First-principles data

## NaGa3(N3)N3 in Pmn21
r²SCAN results
magnetic moment per formula unit: 0.00 μB

## CuFeV in Cmcm
r²SCAN results
magnetic moment per formula unit: 0.44 μB

## Eu₂Si₃Zn₅ in P4mm
PBE+U results
remark: another spin order may be lower
magnetic moment per formula unit: 14.1 μB

## Fe₇Ni₂ in P3̄1m
HSE06 results
remark: another spin order may be lower
magnetic moment per formula unit: 22.89 μB

## Br₂CaO₆ in P3̄
r²SCAN results
magnetic moment per formula unit: 0.00 μB

## VSe in P63/mmc
LDA results
remark: not the ground state
magnetic moment per formula unit: 2.60 μB

## Sc3Fe4P4 in Immm
r²SCAN results
magnetic moment per formula unit: 0.00 μB

## CeO₃Ra in Imma
r²SCAN results
magnetic moment per formula unit: 0.00 μB

## Bi₄Gd₂Zn in P4̄m2
r²SCAN+rVV10 results
magnetic moment per formula unit: 0.00 μB

## GdZn₂ in Imma
PBE results
magnetic moment per formula unit: 7.39 μB

## O₈SnZr₃ in P1
r²SCAN results
magnetic moment per formula unit: 0.00 μB

## CdCuGeO₄ in Pmc2₁
mBJ results
remark: another spin order may be lower
magnetic moment per formula unit: 1.00 μB

## Co₃Nb₂Ti₄ in P3̄m1
r²SCAN results
remark: another spin order may be lower
magnetic moment per formula unit: 2.77 μB

## CaH₃LiPd in P6₃/mmc
r²SCAN results
magnetic moment per formula unit: 0.00 μB

## Ba2Al7Si in P-4m2
r²SCAN results
magnetic moment per formula unit: 0.00 μB

## FePb in P6/mmm
r²SCAN+rVV10 results
remark: another spin order may be lower
magnetic moment per formula unit: 2.66 μB

## B₂Ru₃ in P6̄2m
r²SCAN results
magnetic moment per formula unit: 0.00 μB

## O₆RuSr₂Ti in Fm3̄m
r²SCAN+SOC results
magnetic moment per formula unit: 1.99 μB

## As₃Ru in Im3̄
PBE results
magnetic moment per formula unit: 0.00 μB

## Cl₈KMn₂Rb₃ in P3̄m1
r²SCAN+U+rVV10 results
magnetic moment per formula unit: 0.00 μB

## In2MnCdF6 in Fm-3m
PBEsol results
remark: not the ground state
magnetic moment per formula unit: 5.0 μB

## Ce₂Na₃Se₆Tl in C2/m
r²SCAN+rVV10 results
magnetic moment per formula unit: 0.00 μB

## MgMnO₂ in P3m1
PBEsol results
remark: not the ground state
magnetic moment per formula unit: 5.0 μB

## S₃Se₂Y₆ in C2/m
r²SCAN results
magnetic moment per formula unit: 0.00 μB